| Compound | Symmetry | Method | Average spin moment per Cu atom including induced moments [μB] |
|---|---|---|---|
| C₂H₅CuO₄P | P2₁/c | r2SCAN+rVV10 | 1 |